DFT results

triclinic EuMo₆S₈ (001) surface, terminated by a half-occupied layer of Eu over S / DFT-r2SCAN / azimuthally averaged tensile surface stress -1.5 N/m
TmCd3 [Cmcm], (010) surface, ending in 2 Cd over Tm / DFT-r2SCAN / azimuthally averaged tensile surface stress 0.7 N/m
monoclinic Nb₁₂O₂₉ (201̄) surface, terminated by O (out of NbO) over Nb (out of NbO₂), 2 O (out of NbO₂), Nb (out of NbO) and 2 O / DFT-r2SCAN / azimuthally averaged tensile surface stress 3.6 N/m
Nd2TeS2 [P-3m1], (01-11) surface, ending in S over Nd / r2SCAN+rVV10 (remark: 4f levels left out) / azimuthally averaged tensile surface stress 1.5 N/m